compound  space group  case  theory  r2SCAN+G0W0 band gap with SOC [eV]  splitting between majority- and minority-spin CBMs in r²SCAN-based G0W0 with spin-orbit interaction [eV]  energy of the lowest unoccupied d level above the conduction band minimum (G0W0 on r2SCAN, with SOC) [eV]
Li2MnCrO4  C2/m, No. 12  start: r²SCAN  spin-polarised G₀W₀@r2SCAN (with PBE+U's spin-orbit coupling added)  2.37  0.00  0.00
Sr2FeO3  Immm, No. 71  start: r²SCAN  spin-polarised G₀W₀@r2SCAN (with PBE+U's spin-orbit coupling added)  1.78  0.00  1.07
CrVO3  R3c, No. 161  start: r²SCAN  spin-polarised G₀W₀@r2SCAN (with PBEsol+U's spin-orbit coupling added)  1.45  0.00  0.00